Computed values

Within HSE06+D3, ordered W0.5Mo0.5S2 in No. 59 is found to have a total energy minus that of the P-6m2 configuration in which 0% of pairs are unlike of -3.368 meV atom⁻¹. Ag1 S4 Sn2 Y1 in No. 10 was studied in DFT (LDA) (remark: doubtful: it includes the strain energy of another functional's geometry), where its formation enthalpy equals -0.89 eV per atom. A Pr atom occupying a Zr lattice site in o-Zr3N4 (site 4c at 0.23 0.25 0.85) was studied in DFT-HSE06 (remark: 4f levels left out), where its (0/-) level relative to the valence band maximum equals 0.00 eV and its (0/-) level's depth below the conduction band minimum equals 1.98 eV. Within r²SCAN+rVV10, Ag2 In1 Sc1 Se4 in No. 82 is found to have an absolute value of the nuclear quadrupole coupling constant of indium of 14.0 MHz, a highest In NQR frequency of 2.34 MHz, a V_zz(Se) of 15.7 ×10²¹ V/m² and an EFG asymmetry parameter η at the Se site of 0.43. The 121Sb Mössbauer spectrum of Ca2 Cu2 P1 Sb1 in No. 187 was studied in DFT-r2SCAN, where its antimony isomer shift referenced to InSb equals 2.31 mm/s, its electric quadrupole interaction parameter eQV_zz for antimony equals -1.95 mm/s, its V_zz(Sb) equals 4.44 ×10²¹ V/m² and its EFG asymmetry parameter η at the Sb site equals 0.00. Ca2 Ge1 Ni3 in No. 166 was studied in DFT-HSE06, where its calculated band gap E_g equals 0.00 eV. C1 Hf1 W1 in No. 157 was studied in DFT-PBEsol, where its N(E) within ~0.4 eV of E_F equals 0.478 states/eV per atom, its G_Hill equals 140.2 GPa, its Hill-averaged Young's modulus equals 357.0 GPa, its elastic stiffness constant C11 equals 441.2 GPa, its elastic stiffness constant C12 equals 161.2 GPa and its elastic stiffness constant C13 equals 173.7 GPa. A H interstitial defect in orthorhombic SrHfO3 in No. 62 (in the growth that favours it most) was studied in r²SCAN with HSE06 band edges, where its defect formation energy at the valence band maximum (q = +1) equals -1.70 eV and its defect formation energy at the valence band maximum (q = -1) equals 6.60 eV. an orthorhombic Sb2Se3(100)/orthorhombic Sr3As4(110) heterostructure was studied in r²SCAN+rVV10 with HSE06 band edges, where its valence band offset ΔE_v (positive if lower in Sr3As4) equals -0.70 eV and its conduction band offset ΔE_c (positive if lower in Sr3As4) equals -0.49 eV. As1 Mg1 P1 Si1 in No. 24 was studied in mBEEF, where its atomic volume equals 21.9 Å³/atom. the C49 ZrSi2(010)/cubic Rb2TeCl6(100) interface was studied in r²SCAN+rVV10, where its minimum atom–atom distance between film and substrate equals 2.67 Å. Bi1 Cl8 Co2 Tl1 in No. 148 was studied in DFT-HSE06, where its calculated smallest valence-to-conduction band separation at the same k-point equals 4.00 eV and its calculated band-gap energy (incl. SOC) equals 3.37 eV. Within HSE12s, the (10-11) Rh2 Sn4 Zn1 surface in No. 166 (11.1 Å film) (remark: doubtful) is found to have a N(E) within ~0.2 eV of E_F of 0.426 states/eV per atom. Ag1 Nb1 O6 Te1 in No. 163 was studied in r²SCAN shifted to the HSE06 gap, where its calculated absorption onset energy minus bandgap equals 0.21 eV, its direct absorption edge (α = 10 μm⁻¹) equals 3.88 eV, its coefficient of direct absorption for 589 nm light equals 0.00 per μm and its ideal solar cell efficiency for a 0.5 μm thick absorber with direct absorption only equals 14.5 %. Mn2 N2 Ra1 in No. 164 was studied in DFT-HSE06, where its calculated band gap E_g equals 0.00 eV. Br6 Cs2 Mn1 Sr1 in No. 164 was studied in DFT-HSE06, where its cell parameter a equals 7.940 Å, its cell length c equals 7.345 Å, its ρ_calc equals 3.676 g cm⁻³, its mean nearest-neighbour (NN) spacing equals 2.959 Å and its shortest interatomic distance equals 2.726 Å.